First-principles data

We ran PET-MAD, harmonic, at constant volume, on a structure that the potential relaxed and DFT didn't on LaScHfO5 (Fdd2) and found that its MLIP harmonic CV(298 K) is 158.4 J/(mol K).
When TaPd2Au (Pmmm) is calculated with r2SCAN, the hull distance is 78 meV atom⁻¹, the cohesion energy is 5.20 eV/atom, the DOS at the Fermi level is 0.53 per eV per atom, the bare electronic specific heat coefficient γ is 4.96 mJ/(mol K²), the mass density is 15.32 g/cm^3 and the ΔEf with SOC is -0.310 eV/atom.